First-principles data

formula & space group & theory & r2SCAN+rVV10 work of adhesion Wad with α-Al₂O₃(0001) [J/m²] \\
\hline
CaPtGa & Pnma, no. 62 & r2SCAN+rVV10 & 2.00 \\